| formula | space group | system | theory | remark | result |
|---|---|---|---|---|---|
| orthorhombic La₃Cu₃Ga₈ | Immm, #71 | - | r2SCAN | - | L* 82; color coordinate a* 0.00; b* coordinate in CIELAB colour space 0.00; CIELAB chroma C* 1 |
| monoclinic Rb₃HoY₂Te₆ | C2/m, #12 | - | r²SCAN+rVV10 shifted to the HSE06 gap | 4f levels left out | calculated absorption onset energy minus bandgap 0.97 eV; direct absorption onset at α = 10 μm⁻¹ 3.01 eV; absorption coefficient at 589 nm from direct transitions 0.00 per μm; η_max of an ideal 0.5 μm thick solar cell (direct transitions only) 3.2 % |
| amorphous Ta₀.₆₅Ga₀.₃₅O₂.₁₅ | - | - | r²SCAN+rVV10 | a learned potential made the glass | electronic dielectric constant εel 3.76; static permittivity εs 14.8 |
| hexagonal Ba₂Ag₂AsP | P6̄m2, #187 | mobile holes (h⁺) | r²SCAN + spin-orbit coupling | The undoped crystal's own electrons and holes change the coefficient by 10 μV/K or more up to 10¹⁸ per cm³ at 600 K and up to 10¹⁹ at 900 K, and the second set's often at heavier doping and lower temperature too. Those values hang on the gap, and on giving electrons and holes the same relaxation time. r2SCAN usually makes a gap too narrow. HSE06 gives these bands a gap of 0.74 eV | thermopower S with 1e+18 carriers/cm³ at 600 K 346 μV K⁻¹; thermopower S with 1e+19 carriers/cm³ at 600 K 282 μV K⁻¹; thermopower S with 1e+20 carriers/cm³ at 600 K 121 μV K⁻¹ |
| film of Ti₂N(210) on bcc W(110), fit 2 | - | - | r²SCAN+rVV10 | - | work of separation 4.42 J m-2; d_min (film–substrate) 2.20 Å; work function difference (film minus the substrate) -1.06 eV |
| K2CuCdF6 | P4/mmm | - | r²SCAN shifted to the HSE06 gap | - | refractive index at 589 nm (E ⊥ c) 1.49; real part of the refractive index for E ∥ c at 589 nm 1.45 |
| monoclinic SnPtSSe₃ | Cm, #8 | ultrathin sheet, 1L | TASK | doubtful | surface ionization potential 5.99 eV |
| orthorhombic barium tetratitanate(011) slab | Pmmn, #59 | outermost layer BaO, subsurface O, from the bulk band edges | HSE06 | - | surface ionization potential 6.60 eV |